Q: What does r2SCAN meta-GGA give for Bi6RuO12 (P-1)?
A: The bulk over shear modulus is 3.26, the longitudinal sound speed is 3.55 km/s, the transverse sound speed is 1.65 km/s, the mean sound speed is 1.86 km/s, the Debye temperature is 225 K and the minimum lattice thermal conductivity is 0.63 W/(m K).

Q: What does r²SCAN + spin-orbit coupling give for p-type conduction in thortveitite-type zinc pyrovanadate?
A: The Seebeck coefficient at 900 K (doping 1e+18 per cm³) is 802 μV/K, the Seebeck coefficient at 900 K (doping 1e+19 per cm³) is 604 μV/K, the Seebeck coefficient at 900 K (doping 1e+20 per cm³) is 406 μV/K and the Seebeck coefficient at 900 K (doping 1e+21 per cm³) is 211 μV/K.

Q: What does r2SCAN meta-GGA give for Sr2InNbO6 (P21/c) (at 300 K)?
A: The cubic forces at classical thermal displacements percent of harmonic is 15, the four phonon percent of heat carrying phonons scattering is 10 and the tunnelling percent of conductivity is 14.

Q: What does HSE06 + spin-orbit coupling give for electrons in chalcopyrite ZnSnP2 (I-42d)?
A: The highest power factor over relaxation time (with a coefficient of at least 100 microvolt per K, 300 K) is 18 ×10¹⁰ W/(m K² s).

Task: estimate the r²SCAN+rVV10 result for SnC2N2Te2 (P-1).
Answer: lowest optical phonon at the zone centre (negative if imaginary) 26.64 cm⁻¹

Task: estimate the r²SCAN+U result for Ca3NiMnO6 (R-3c).
Answer: energy of formation -2.59 eV/atom

Task: estimate the r²SCAN+rVV10 result for Tl2CuSnBr5 (Cmc21).
Answer: electrons per atom (filled shells, Tl 6s) 2.0, band centre from the valence band top (filled shells, Tl 6s) -4.65 eV, electrons per atom (filled shells, Tl 6p) 0.9, electrons per atom (filled shells, Cu 3d) 9.9, band centre from the valence band top (filled shells, Cu 3d) -0.74 eV and electrons per atom (filled shells, Sn 5s) 1.9

Task: estimate the r²SCAN + spin-orbit coupling result for rhombohedral cesium potassium cadmium arsenide Cs<sub>2</sub>K<sub>2</sub>CdAs<sub>2</sub> (R-3m, #166).
Answer: valence spin splitting 0.00 meV, valence spin splitting coefficient α 0.00 eV Å, conduction spin splitting 0.00 meV and conduction spin splitting coefficient α 0.00 eV Å

Task: estimate the r²SCAN+rVV10 result for monoclinic C<sub>21</sub>H<sub>15</sub>FO (C2, #5).
Answer: electron mass (at 18° from the normal to the bc plane) 1.6 m_e, electron mass (at 18° from c) 2.4 m_e and electron mass (along b) 5.4 m_e

Task: estimate the r2SCAN meta-GGA result for monoclinic HfZrTiPd<sub>4</sub>As<sub>4</sub> (Pm, #6).
Answer: electrons per atom (filled shells, Pd 4d) 9.2, band centre from the Fermi level (filled shells, Pd 4d) -3.73 eV, electrons per atom (filled shells, As 4s) 1.6, band centre from the Fermi level (filled shells, As 4s) -12.07 eV, electrons per atom (filled shells, As 4p) 3.7 and band centre from the Fermi level (filled shells, As 4p) -4.14 eV

Task: estimate the r2SCAN meta-GGA result for CeMg3 (Fm-3m).
Answer: interband ε2 (3 eV) 7.9 and interband ε2 (5 eV) 6.4

Q: What does r2SCAN meta-GGA give for orthorhombic RhNiAgTi<sub>3</sub> intermetallic (Amm2, #38)?
A: The density is 7.598 g/cm³, the mean distance to the nearest neighbour is 2.603 Å, the lattice constant a is 2.932 Å, the lattice constant b is 4.571 Å, the lattice constant c is 13.47 Å and the mean distance from the Ti site to its first shell of neighbours is 2.854 Å.